Computed values

tetragonal V3B2 (101) (space group P4/mbm, No. 127), 5.3 Å thick film by PET-MAD-S 1.6 (machine-learned potential) => surface energy γ 4.1 J/m²
In4GaPSb4 (space group Cm), (010) surface, 4.5 Å film by HISS (remark: doubtful: it includes the strain energy of another functional's geometry) => surface energy γ 0.4 J/m²
monoclinic SOF2 (thionyl fluoride) (space group P21/c, No. 14), (110)-oriented surface by r2SCAN+rVV10 => surface energy γ 0.1 J/m²
monoclinic Na(H2S)(SeH) (space group C2/m, No. 12), (241)-oriented surface by r2SCAN+rVV10 (remark: perhaps lowered by a distortion) => surface energy γ 0.1 J/m²